[r2SCAN+rVV10, against HSE06's band edges] AgCu2NbTe4 (P-42m), interstitial H: donor CTL below the CB minimum = 0.93 eV, acceptor energy level E_A measured from the top of the valence band = 0.73 eV, min(E_T − E_V, E_C − E_T) for the deepest defect level = 0.71 eV, formation energy of H_i⁺ at the VBM = 1.41 eV
[r2SCAN+rVV10 shifted to the HSE06 gap] C8H6BrCl3O (P-1, triclinic): refractive index at 589 nm in a direction 23° from the a axis = 1.62, refractive index n at 18° from [010] (λ = 589 nm) = 1.91, refractive index at 589 nm at 17° to the c axis = 1.97
[DFT-HSE06] Mo4HfSc (F-43m, cubic), 10 GPa: calculated band-gap energy = 0.0 eV
[r2SCAN+rVV10] Hf(Se0.926O0.074)2 (P-3m1, trigonal), random mixed crystal (remark: The cell didn't keep the structure that is given, since its atoms moved up to 0.9 Å from their sites, so its values are those of a distorted form): heat of formation = -1.7 eV per atom